Crystal & Space group & Case & Method & Remark & Result \\
\hline
AuVO3 & Cm & - & PET-OMAD-S (machine-learned potential) & - & lowest optical phonon frequency at Γ (imaginary shown as negative) 110.0 1/cm \\
In3AlBi4 & Pm & - & r2SCAN & - & lowest optical phonon frequency at Γ (imaginary shown as negative) 19.57 1/cm \\
LiNa$_{2}$PSe$_{4}$ & I$\bar{4}$ & - & r2SCAN & - & lowest optical phonon frequency at Γ (imaginary shown as negative) 45.43 1/cm; average high-frequency dielectric constant 4.589; long-wavelength refractive index n$_{∞}$ averaged over polarisation directions 2.142 \\
zinc bromide ZnBr$_{3}$ & C2 & - & PET-OMat-S (machine-learned potential) & - & lowest optical phonon frequency at Γ (imaginary shown as negative) 25.19 1/cm \\
TlHSe & I4mm & - & rev-vdW-DF2 & - & lowest optical phonon frequency at Γ (imaginary shown as negative) -28.87 1/cm \\
calcium gallium hydride CaGaH$_{5}$ & P2$_{1}$ & +1% biaxial strain in the (001) plane & r2SCAN & - & lowest optical phonon frequency at Γ (imaginary shown as negative) 65.41 1/cm \\
iron aluminum silicide Fe$_{2}$AlSi & P4/mmm & -3.6% biaxial strain in the (100) plane & LDA & - & lowest optical phonon frequency at Γ (imaginary shown as negative) 235.5 1/cm \\
Sc$_{4}$AsSb$_{2}$Bi & P2/m & -1.2% biaxial strain in the (001) plane & r2SCAN & - & lowest optical phonon frequency at Γ (imaginary shown as negative) 73.08 1/cm \\
Ga$_{2}$In$_{3}$P$_{4}$Sb & R3m & +1.6% biaxial strain in the (0001) plane, other dimensions held & r2SCAN & - & lowest optical phonon frequency at Γ (imaginary shown as negative) 31.89 1/cm \\
intermetallic Nb$_{2}$Fe & P$\bar{3}$m1 & - & HSE12s & doubtful: a missing or small moment may come from starting with too little spin, or none & lowest optical phonon frequency at Γ (imaginary shown as negative) 186.3 1/cm \\
beryllium zinc cadmium telluride BeZnCd$_{4}$Te$_{6}$ & Cm & - & r2SCAN & - & lowest optical phonon frequency at Γ (imaginary shown as negative) 33.99 1/cm; average high-frequency dielectric constant 7.382; long-wavelength refractive index n$_{∞}$ averaged over polarisation directions 2.717 \\
Ru$_{4}$Ca$_{2}$Sr$_{2}$SiGe$_{3}$ & I4mm & +2.4% biaxial strain in the (001) plane & r2SCAN & - & lowest optical phonon frequency at Γ (imaginary shown as negative) 95.60 1/cm \\
scandium sulfide Sc$_{2}$S & P4/nmm & - & AM05 & - & lowest optical phonon frequency at Γ (imaginary shown as negative) 105.0 1/cm \\
InCd$_{2}$NaSe$_{2}$S$_{2}$ & Fmm2 & - & PBEsol & - & lowest optical phonon frequency at Γ (imaginary shown as negative) 48.99 1/cm \\
CaPtPb2O6 & Cmmm & at 2.5 GPa & PET-OMat-S (machine-learned potential) & - & lowest optical phonon frequency at Γ (imaginary shown as negative) 68.98 1/cm \\
intermetallic ScNi$_{4}$Pb & Cmmm & on the lattice of ScNi4Ga & MACE-MPA-0 (machine-learned potential) & - & lowest optical phonon frequency at Γ (imaginary shown as negative) -85.75 1/cm \\
delta-Ni$_{2}$Al$_{3}$ & - & - & MACE-MPA-0 (machine-learned potential) & - & lowest optical phonon frequency at Γ (imaginary shown as negative) 181.2 1/cm \\
Al$_{4}$P$_{2}$AsSb & R3m & at 4 GPa & PBEsol & - & lowest optical phonon frequency at Γ (imaginary shown as negative) 42.48 1/cm; mean κ$_{lat}$ (T = 300 K) 16.43 W m⁻¹ K⁻¹; phonon thermal conductivity perpendicular to the c-axis at 300 K 20.94 W m⁻¹ K⁻¹; directionally averaged lattice thermal conductivity at 300 K without isotope scattering 16.52 W m⁻¹ K⁻¹ \\
In3AlAs2Sb2 & Pmm2 & +1% uniaxial strain along [010] & PET-OMAD-S (machine-learned potential) & - & lowest optical phonon frequency at Γ (imaginary shown as negative) 35.41 1/cm \\
Ru$_{3}$As$_{7}$P$_{5}$ & P1 & +1% uniaxial strain along [010] & PBEsol & - & lowest optical phonon frequency at Γ (imaginary shown as negative) 116.3 1/cm \\
ScIrRhSi₂ & I4̄m2 & - & SevenNet-l3i5 (machine-learned potential) & - & lowest optical phonon frequency at Γ (imaginary shown as negative) 97.64 1/cm \\
RuAl2 & I4/mmm & -1.5% uniaxial strain along [110] & GAM & - & lowest optical phonon frequency at Γ (imaginary shown as negative) 280.5 1/cm \\
magnesium zinc selenide MgZnSe$_{2}$ & Pna2$_{1}$ & - & PBEsol & - & lowest optical phonon frequency at Γ (imaginary shown as negative) 50.43 1/cm \\
stannite HgCu$_{2}$GeS$_{4}$ & I$\bar{4}$2m & - & r2SCAN & - & lowest optical phonon frequency at Γ (imaginary shown as negative) 44.50 1/cm \\